Simulation summary

YMg2Ga6 (space group P6/mmm, No. 191) was studied in r2SCAN, where its colour CIELAB (L*) equals 88, its colour CIELAB (a*) equals -2, its colour CIELAB (b*) equals 0.00 and its colour CIELAB (C*) equals 2.
Within r2SCAN, RbCu5Se3 (space group Pmma, No. 51) is found to have a shear modulus of 9 GPa and a Young's modulus of 26 GPa.